First-principles data

| crystal | symmetry | theory | result |
|---|---|---|---|
| Sr2MgSnO5 | Cmc21 | r2SCAN | Sn 5s orbital occupancy per atom 0.7; Sn 5s-band center vs. VBM (occupied states) -6.03 eV; Sn 5p orbital occupancy per atom 0.9; Sn 5p-band center vs. VBM (occupied states) -3.45 eV; O 2p orbital occupancy per atom 5.3; O 2p-band center vs. VBM (occupied states) -1.54 eV |
| C7H3NO4Pb | P21/c | r²SCAN+rVV10 | second-order elastic constant C44 9.7 GPa; second-order elastic constant C55 10.7 GPa; second-order elastic constant C66 6.8 GPa; second-order elastic constant C15 -1.3 GPa; second-order elastic constant C25 2.4 GPa; second-order elastic constant C35 -5.1 GPa |